Simulation summary

r2SCAN+rVV10 predicts that RbNaY2Cl8 [P2/m] has a volume of the conventional unit cell of 356.2 Å³ and a number of formula units Z of 1.
hybrid DFT (HSE06) predicts that AgGdMg2 [I4/mmm] has a volume of the conventional unit cell of 179.4 Å³ and a number of formula units Z of 2.